[r2SCAN meta-GGA] hexagonal Mn3Ge in P6_3/mmc: G-modulus = 61 GPa
[r2SCAN+U] Fe2Ti3Nb(PO4)6 in P1: G-modulus = 39.9 GPa, Young's modulus E = 109 GPa, Poisson's ratio = 0.37, crystal density = 3.37 g/cc, bulk modulus (K) = 135 GPa, universal anisotropy factor AU = 1.6
[r2SCAN meta-GGA] PdNi9V2 in P4/mmm: G-modulus = 101 GPa, Young's modulus E = 263 GPa, Poisson's ratio = 0.30, crystal density = 9.18 g/cc, bulk modulus (K) = 224 GPa, universal anisotropy factor AU = 0.66
[r2SCAN meta-GGA] FeSc2 in P-1: G-modulus = 29 GPa, Young's modulus E = 76 GPa
[r2SCAN meta-GGA] FeTiSi in Amm2: G-modulus = 99.6 GPa, Young's modulus E = 247 GPa, Poisson's ratio = 0.24, crystal density = 5.53 g/cc, bulk modulus (K) = 158 GPa, universal anisotropy factor AU = 1.3; vs measured: FeTiSi (ordered Fe2P-type superstructure, orthorhombic, Ima2): density = 5.57 g/cm³ (directly measured density)
[r2SCAN meta-GGA] ZnAuSc2 in P4/mmm: G-modulus = 53.7 GPa, Young's modulus E = 137 GPa, Poisson's ratio = 0.27, crystal density = 7.75 g/cc, bulk modulus (K) = 100 GPa, universal anisotropy factor AU = 0.56
[r2SCAN meta-GGA] ZnMg3Ca4 in P4/mmm: G-modulus = 16.2 GPa, Young's modulus E = 40.8 GPa, Poisson's ratio = 0.26, crystal density = 2.10 g/cc, bulk modulus (K) = 28.4 GPa, universal anisotropy factor AU = 3.4
[r2SCAN+rVV10] ZnBe2Te3 in P3m1: G-modulus = 35 GPa, Young's modulus E = 87 GPa
[r2SCAN+U+rVV10] V2TiO4 in Fd-3m: G-modulus = 66 GPa, Young's modulus E = 178 GPa
[r2SCAN+rVV10] CaSb2F12 in P-1: G-modulus = 9.3 GPa, Young's modulus E = 24.2 GPa, Poisson's ratio = 0.30, crystal density = 3.99 g/cc, bulk modulus (K) = 18.8 GPa, universal anisotropy factor AU = 2.9
[r2SCAN+rVV10] SnGa2MgAs4 in I-42m: G-modulus = 33 GPa, Young's modulus E = 84 GPa
[r2SCAN meta-GGA] Au2PtMg6 in P-62m: G-modulus = 26.8 GPa, Young's modulus E = 71.7 GPa, Poisson's ratio = 0.34, crystal density = 7.10 g/cc, bulk modulus (K) = 73.7 GPa, universal anisotropy factor AU = 1.2
[r2SCAN meta-GGA] ZrWO4 in C2/m: G-modulus = 89 GPa, Young's modulus E = 227 GPa
[r2SCAN+U+rVV10] Mn4Co2CaO12 in P1: G-modulus = 55.9 GPa, Young's modulus E = 140 GPa, Poisson's ratio = 0.25, crystal density = 4.60 g/cc, bulk modulus (K) = 69.8 GPa, universal anisotropy factor AU = 6.0
[r2SCAN meta-GGA] Fe3MoSc2 in P6_3/mmc: G-modulus = 45 GPa, Young's modulus E = 119 GPa
[r2SCAN meta-GGA] MnSiO4 in I4_1md: G-modulus = 168 GPa, Young's modulus E = 421 GPa